{"compound": "Al8As7Bi", "space_group": "Pmm2", "method": "PBEsol", "volume of the conventional unit cell [Å³]": 382.4, "number of atoms in the cell": 16}